DFT results

MACE-MPA-0 (machine-learned potential) run on Sc3CoAl3Ge2 in P-62m finished: lowest zone-centre optic mode frequency (negative when imaginary) = 139.3 cm⁻¹
HSE06 run on ZnPtAs in F-43m, in the unit cell of MgPtAs finished: lowest zone-centre optic mode frequency (negative when imaginary) = 116.3 cm⁻¹
PBEsol run on Ga3Al2N4As in R3m finished: lowest zone-centre optic mode frequency (negative when imaginary) = 37.04 cm⁻¹
MACE-MPA-0 (machine-learned potential) run on Rh4As4Te3S in Cm finished: lowest zone-centre optic mode frequency (negative when imaginary) = 98.47 cm⁻¹
r²SCAN run on BaSrSi in F-43m finished: lowest zone-centre optic mode frequency (negative when imaginary) = 99.10 cm⁻¹
PBEsol run on LaY3Pd4O10 in Pm, biaxial ε_∥ = +2.4%, (001) plane finished: lowest zone-centre optic mode frequency (negative when imaginary) = 84.15 cm⁻¹
r²SCAN run on In2ZrF6 in C2/m finished: lowest zone-centre optic mode frequency (negative when imaginary) = 26.39 cm⁻¹, ⟨ε_∞⟩ = 3.191, directionally averaged long-wavelength refractive index = 1.786
r²SCAN run on RhSb in P6_3/mmc finished: lowest zone-centre optic mode frequency (negative when imaginary) = 97.22 cm⁻¹
PBEsol run on Al8As7Sb in P-4m2 finished: lowest zone-centre optic mode frequency (negative when imaginary) = 72.53 cm⁻¹
PBEsol run on NbMo2Ir in Ama2 finished: lowest zone-centre optic mode frequency (negative when imaginary) = 71.23 cm⁻¹
r²SCAN run on In3BP4 in R3m, in the unit cell of Ga3BP4 finished: lowest zone-centre optic mode frequency (negative when imaginary) = -43.66 cm⁻¹
r²SCAN run on Ag2CdGeTe4 in I-42m finished: lowest zone-centre optic mode frequency (negative when imaginary) = 27.42 cm⁻¹, average κ_L at 300 K = 1.171 W/m·K, lattice thermal conductivity perpendicular to the c axis at 300 K = 1.225 W/m·K, c-axis lattice thermal conductivity at 300 K = 1.063 W/m·K, direction-averaged lattice contribution to the thermal conductivity at 300 K with every element isotopically pure = 1.181 W/m·K
PET-MAD-S 1.6+D3(BJ) (machine-learned potential) run on ZrSn2S3Se3 in P3m1 finished: lowest zone-centre optic mode frequency (negative when imaginary) = 19.72 cm⁻¹
HSE06 run on Mg2Sc2MoWO8 in C2/m, ε_[010] = -1.5%, uniaxial (remark: not the ground state) finished: lowest zone-centre optic mode frequency (negative when imaginary) = -210.3 cm⁻¹
PBEsol run on SrMg2AsBi in P3m1 finished: lowest zone-centre optic mode frequency (negative when imaginary) = 75.76 cm⁻¹, average κ_L at 300 K = 3.206 W/m·K, lattice thermal conductivity perpendicular to the c axis at 300 K = 3.335 W/m·K, c-axis lattice thermal conductivity at 300 K = 2.948 W/m·K, direction-averaged lattice contribution to the thermal conductivity at 300 K with every element isotopically pure = 3.224 W/m·K
PET-MAD-S 1.6 (machine-learned potential) run on LaNiO3 in Imma, under +1.5% shear between [010] and [001] finished: lowest zone-centre optic mode frequency (negative when imaginary) = 60.82 cm⁻¹
PET-OMAD-S (machine-learned potential) run on NbMo in Fd-3m finished: lowest zone-centre optic mode frequency (negative when imaginary) = 193.4 cm⁻¹
r²SCAN run on Al4P3As in R3m, -1% biaxial strain in the (0001) plane finished: lowest zone-centre optic mode frequency (negative when imaginary) = 74.01 cm⁻¹, average κ_L at 300 K = 58.94 W/m·K, lattice thermal conductivity perpendicular to the c axis at 300 K = 70.38 W/m·K, direction-averaged lattice contribution to the thermal conductivity at 300 K with every element isotopically pure = 58.94 W/m·K
r²SCAN run on Al2AsBi in I-42d finished: lowest zone-centre optic mode frequency (negative when imaginary) = 61.85 cm⁻¹
PBEsol run on MgO in P3m1, under +3.6% shear between [1-100] and [11-20] finished: lowest zone-centre optic mode frequency (negative when imaginary) = 79.56 cm⁻¹, ⟨ε_∞⟩ = 3.083, directionally averaged long-wavelength refractive index = 1.756; vs measured: unstrained MgO (Fm-3m): refractive index = 1.7 (at 2200 nm, 298 K); unstrained MgO (cubic, Fm-3m): electronic permittivity = 2.964
PET-OMat-S (machine-learned potential) run on C49 HfSi2 in Cmcm, +1% biaxial strain in the (010) plane finished: lowest zone-centre optic mode frequency (negative when imaginary) = 101.6 cm⁻¹
PBEsol run on Ga5As3Sb2 in R3m finished: lowest zone-centre optic mode frequency (negative when imaginary) = 34.87 cm⁻¹, average κ_L at 300 K = 17.63 W/m·K, lattice thermal conductivity perpendicular to the c axis at 300 K = 19.21 W/m·K, direction-averaged lattice contribution to the thermal conductivity at 300 K with every element isotopically pure = 17.97 W/m·K
PBEsol run on Ti4N3 in R-3m finished: lowest zone-centre optic mode frequency (negative when imaginary) = 91.44 cm⁻¹
PET-OMat-S (machine-learned potential) run on Co2HfSi2 in I4/mmm finished: lowest zone-centre optic mode frequency (negative when imaginary) = 132.2 cm⁻¹
r2SCAN+D4 run on B5N2P2As in Imm2 finished: lowest zone-centre optic mode frequency (negative when imaginary) = 160.2 cm⁻¹
r2SCAN+D3(BJ) run on La2Al2O2Se3S in Pmc21 finished: lowest zone-centre optic mode frequency (negative when imaginary) = 67.22 cm⁻¹, ⟨ε_∞⟩ = 6.706, directionally averaged long-wavelength refractive index = 2.590
r²SCAN run on Zr4PdHg in P4/mmm finished: lowest zone-centre optic mode frequency (negative when imaginary) = 69.16 cm⁻¹
r²SCAN run on Ti4Pt3NiGe4 in R3m finished: lowest zone-centre optic mode frequency (negative when imaginary) = 59.29 cm⁻¹, average κ_L at 300 K = 15.33 W/m·K, lattice thermal conductivity perpendicular to the c axis at 300 K = 17.72 W/m·K, direction-averaged lattice contribution to the thermal conductivity at 300 K with every element isotopically pure = 15.73 W/m·K
r²SCAN run on Cu2ZnCl4 in P-42m finished: lowest zone-centre optic mode frequency (negative when imaginary) = 45.46 cm⁻¹, ⟨ε_∞⟩ = 3.669, directionally averaged long-wavelength refractive index = 1.915
SevenNet-l3i5 (machine-learned potential) run on ScAl4Sb5 in I-4 finished: lowest zone-centre optic mode frequency (negative when imaginary) = 42.55 cm⁻¹
r²SCAN run on Ga3AlN3Sb in Cm, +1.2% biaxial strain in the (001) plane finished: lowest zone-centre optic mode frequency (negative when imaginary) = 114.0 cm⁻¹
LDA run on Li2BaCaAs2 in P-3m1, in the unit cell of Li2BaCaP2 finished: lowest zone-centre optic mode frequency (negative when imaginary) = 84.24 cm⁻¹